GGA-PBEsol run on orthorhombic ScAl2N3 (scandium aluminum nitride) in Immm finished: volume of the conventional unit cell (Z = 2) = 112.3 Å³, volume per atom = 9.358 Å³
r²SCAN run on trigonal Cu2CdSnO4 (copper cadmium tin oxide) in P-3m1 finished: volume of the unit cell = 116.2 Å³, number of formula units Z = 1
GGA-PBEsol run on monoclinic intermetallic V2Pd8NiRu in C2/m finished: volume of the conventional unit cell (24 atoms) = 329.9 Å³
DFT-LDA run on tetragonal CsRbCd2P2 (cesium rubidium cadmium phosphide) in P4mm finished: unit-cell volume = 159.3 Å³, number of formula units Z = 1, volume per atom = 26.55 Å³
GGA-PBEsol run on GaSnBi in Cm (remark: doubtful: the k-mesh, or the interpolation on it, may be too coarse) finished: unit cell volume (Z = 2) = 150.3 Å³
HSE run on MgHgSe2 in Pmn21 finished: unit cell volume = 222.8 Å³, number of atoms in the cell = 8
r2SCAN+rVV10 run on tetragonal Cs2HgSiTe4 in I-42m finished: cell volume = 602.4 Å³, number of atoms in the cell = 16
GGA-PBEsol run on tetragonal Li2MgGeS4 in I-4 finished: conventional cell volume (16 atoms) = 330.2 Å³, volume per atom = 20.64 Å³